Computed values

Rb3YV2O8 (space group P-3m1); PBE+U; unit cell volume 257.0 Å³; number of atoms in the cell 14; volume per atom 18.36 Å³
TaTi2Mo5 (space group I4/mmm); rMS-RPBEl; unit cell volume (16 atoms) 254.5 Å³
GaP (space group R-3m); GFN1-xTB (tight binding); unit cell volume (hexagonal axes, Z = 6) 282.6 Å³; volume per atom 23.55 Å³
MgBeSe2 (space group P-4m2); SOGGA; unit cell volume 84.21 Å³; number of formula units Z 1
CaCl2 (space group R-3m); r2SCAN+rVV10; unit cell volume (hexagonal axes, 18 atoms) 493.9 Å³
beta-GaSe; r2SCAN+D3(BJ); unit cell volume (8 atoms) 196.0 Å³
Zn8S7Se (space group P3m1); Stillinger-Weber (force field); unit cell volume 322.9 Å³; number of formula units Z 1
CaGe4O9 (space group P321); DFT-r2SCAN; unit cell volume (42 atoms) 514.5 Å³; volume per atom 12.25 Å³
Cu3Al (space group P63/mmc); DFT-PBEsol; unit cell volume 95.95 Å³; number of formula units Z 2; volume per atom 11.99 Å³
TiW2Re (space group F-43m); DFT-r2SCAN; unit cell volume (16 atoms) 246.7 Å³
InBN2 (space group P3m1); MACE-MPA-0 (machine-learned potential); unit cell volume (16 atoms) 167.6 Å³; volume per atom 10.48 Å³
B2 AuZn (space group Pm-3m); PET-MAD-S 1.6 (machine-learned potential); unit cell volume (Z = 1) 31.20 Å³